Computed values

compound  symmetry  functional  mean free path of electrons at 300 K in r2SCAN [nm]
AcPt2Be2C  I4/mmm, tetragonal  phonons alone in r²SCAN, at 300 K  18.4
Ca3Rh2H9  P-3m1, trigonal  phonons alone in r²SCAN, at 300 K  3.8
B2 ScIr  Pm-3m  phonons alone in r²SCAN, at 300 K  110.2
Sc2H2S  P63/mmc  phonons alone in r²SCAN, at 300 K  10.2
rock-salt NiH  -  phonons alone in r²SCAN, at 300 K  15.0
Sr2Hg  I4/mmm  phonons alone in r²SCAN, at 300 K  10.2
Mg2Pt4Si  P4/mmm, tetragonal  phonons alone in r²SCAN, at 300 K  23.2
Li5Ga4  P-3m1, trigonal  phonons alone in r²SCAN, at 300 K  17.1
PdAu  I41/amd, tetragonal  phonons alone in r²SCAN, at 300 K  55.8
LiAg2Al5  R-3m, rhombohedral  phonons alone in r²SCAN, at 300 K  14.5
ScIrH3  Cmcm  phonons alone in r²SCAN, at 300 K  19.5
LaOs2Ge2  I4/mmm, tetragonal  phonons alone in r²SCAN, at 300 K  6.5
K4H  P-3m1  phonons alone in r²SCAN, at 300 K  29.5
Lu2IrPt  Fm-3m, cubic  phonons alone in r²SCAN, at 300 K  18.3
NaAg2  Fd-3m, cubic  phonons alone in r²SCAN, at 300 K  23.4
Li2MgPb  Fm-3m  phonons alone in r²SCAN, at 300 K  10.6
PdTe  R-3m, rhombohedral  phonons alone in r²SCAN, at 300 K  6.0
ScH  P4/nmm, tetragonal  phonons alone in r²SCAN, at 300 K  3.8
Ti2H  Pn-3m, cubic  phonons alone in r²SCAN, at 300 K  2.9
NiAuSn2  P63/mmc, hexagonal  phonons alone in r²SCAN, at 300 K  11.0
Nb5Si3B  P63/mcm, hexagonal  phonons alone in r²SCAN, at 300 K  4.5
YThP2  P4/mmm, tetragonal  phonons alone in r²SCAN, at 300 K  12.9
BaIr2Si2  I4/mmm, tetragonal  phonons alone in r²SCAN, at 300 K  17.6
BaGa4  I4/mmm, tetragonal  phonons alone in r²SCAN, at 300 K  10.0